First-principles data

At the DFT (r2SCAN) level, MgTaIrZn in F-43m shows a unit-cell volume of 248.4 Å³ and a number of formula units Z of 4.
According to r2SCAN+rVV10, LuHBr2 in P6_3/mmc has a unit-cell volume (Z = 2) of 166.9 Å³.